Q: What does r²SCAN give for Na3Sr(O2)4 (No. 69)?
A: The hyperbolic spectral bandwidth Δ(ħω) is 0.18 eV and the average interband ε₂ between 800 and 2500 nm is 2.1.

Task: estimate the r²SCAN result for La2Ag3 (No. 139).
Answer: hyperbolic spectral bandwidth Δ(ħω) 0.00 eV and average interband ε₂ between 800 and 2500 nm 28

Q: What does r²SCAN give for Ni4PdSe8 (No. 12)?
A: The hyperbolic spectral bandwidth Δ(ħω) is 0.00 eV and the average interband ε₂ between 800 and 2500 nm is 39.

Task: estimate the r²SCAN result for ZnIn9Bi2 (No. 123).
Answer: hyperbolic spectral bandwidth Δ(ħω) 0.00 eV and average interband ε₂ between 800 and 2500 nm 88